First-principles data

At the PET-OMat-S (machine-learned potential) level, Fe7 N2 Zn1 in I4/mmm shows a cell volume V (Z = 2) of 223.0 Å³ and a volume per atom of 11.15 Å³.
At the r2SCAN level, Cu4 Pd1 Y5 in P4/mmm shows a conventional cell volume of 209.0 Å³ and a number of atoms in the cell of 10.
According to r2SCAN, Li3SbS4 (lithium thioantimonate) in I4/mmm has a volume of the conventional unit cell (Z = 2) of 282.0 Å³.
At the PBEsol level, Mg1 Ru1 Sc1 in P-62m shows a volume of the unit cell of 156.6 Å³ and a number of atoms in the cell of 9.
At the rMS-RPBEl level, N1 Re3 in P-6m2 shows a cell volume V of 48.63 Å³ and a number of atoms in the cell of 4.
According to PET-OMAD-S (machine-learned potential), As1 In3 P2 in C2 has a unit cell volume (24 atoms) of 631.4 Å³.
According to r2SCAN, Ba3Ru2O7 in I4/mmm has a unit-cell volume of 345.1 Å³ and a number of atoms in the cell of 24.
According to r²SCAN+rVV10, Mo1 S2 Se6 Ti2 Zr1 in C2 has a conventional cell volume (Z = 2) of 531.6 Å³ and a volume per atom of 22.15 Å³.
According to PET-OMAD-S (machine-learned potential), Ga2 Ir1 Li1 in Fm-3m has a unit cell volume of 217.3 Å³ and a number of atoms in the cell of 16.
According to PBEsol, Ag2 Ca3 Ga1 in P4/mmm has a unit-cell volume (6 atoms) of 143.6 Å³ and a volume per atom of 23.93 Å³.
At the PBEsol level, Ba2 Bi2 Cu1 Li1 in P-6m2 shows a cell volume V of 184.2 Å³ and a number of atoms in the cell of 6.
At the r2SCAN level, Tl2AuF8 in C2/m shows a cell volume V of 313.3 Å³, a number of atoms in the cell of 22 and a volume per atom of 14.24 Å³.